With LDA, we obtain for the (110) surface of Co2GaAl (P4/mmm) (4.0 Å film) (remark: doubtful: it includes the strain energy of another functional's geometry) a surface energy σ of 2.51 J/m².

With r2SCAN+rVV10, we obtain for the (001) Ce2N2Te surface (I4/mmm) (alternative slab cut) (remark: may be polar) a surface energy σ of 1.54 J/m².